La<sub>5</sub>ZnSi<sub>2</sub> (I4/mcm, tetragonal) by DFT (r2SCAN) -> E<sub>form</sub> -0.5 eV atom⁻¹
C<sub>6</sub>H<sub>12</sub>O<sub>4</sub>S (P2<sub>1</sub>, monoclinic) by r2SCAN+rVV10 -> avg. Bader vol. (C) 6.8 Å³, avg. Bader vol. (H) 4.6 Å³, avg. Bader vol. (O) 14.5 Å³, avg. Bader vol. (S) 25.8 Å³
AgMn5Cl12 (C2/m) by r2SCAN+U+rVV10 -> energy above hull (E<sub>hull</sub>) 11 meV atom⁻¹, ρ 3.26 g cm⁻³
CaV(PO<sub>4</sub>)<sub>2</sub> (C2/m, monoclinic) by r2SCAN+U -> electric field gradient V<sub>zz</sub> at Ca -3.65 ×10²¹ V/m², Ca quadrupolar asymmetry parameter η<sub>Q</sub> 0.84, magnitude of e²qQ/h at the Ca site 3.60 MHz, highest NQR transition frequency for Ca 0.714 MHz, electric field gradient V<sub>zz</sub> at V -5.30 ×10²¹ V/m², V quadrupolar asymmetry parameter η<sub>Q</sub> 0.88
Na<sub>4</sub>Ge<sub>2</sub>Se<sub>5</sub> (P-1, triclinic) by r2SCAN+rVV10 shifted to the HSE06 gap -> RI (λ = 589 nm, close to the ac-plane normal) 2.40, index of refraction for 589 nm light polarized perpendicular to the bc-plane 2.60, real part of the refractive index for E ∥ c at 589 nm 2.62
Mo<sub>4</sub>Co<sub>2</sub>C (Fd-3m, cubic), (111) surface, outermost layer 3 Mo, subsurface MoC<sub>3</sub> by DFT (r2SCAN) -> WF 4.3 eV
RhB (I41md) by the RPA on formation and cohesion (on r2SCAN's orbitals) -> formation energy E<sub>f</sub> at the RPA level -0.25 eV atom⁻¹, atomisation energy per atom within the random phase approximation (RPA) 5.87 eV atom⁻¹
K<sub>5</sub>PtAuO<sub>2</sub> (P4/mmm, tetragonal) by r2SCAN0 (remark: doubtful) -> computed largest E<sub>g</sub> near the Fermi energy 1.634 eV, computed occupied-unoccupied gap 1.634 eV
LaAuZn (Pnma, orthorhombic) by DFT (r2SCAN) -> volume per atom 23 Å³/atom
KAuO<sub>2</sub> (Pmmm, orthorhombic) by r2SCAN+rVV10 -> computed VBM–CBM gap 1.5 eV
FrEuBi (P4/nmm, tetragonal) by r2SCAN+rVV10 -> electron density-of-states effective mass 0.31 m_0, electron effective density of states (Nc) at 300 K 4.2e+18 cm⁻³, E(next same-spin CB) − E(lowest CB) 0.38 eV, hole DOS effective mass 40 m_0, effective density of states in the valence band at 300 K 6.5e+21 cm⁻³, E(VB) − E(VB−1) in the spin channel of the valence-band maximum 0.00 eV
CuAg<sub>3</sub>Sb<sub>4</sub> (Cm, monoclinic) by hybrid DFT (HSE06) (remark: doubtful: it includes the strain energy of another functional's geometry) -> E<sub>form</sub> 0.1 eV atom⁻¹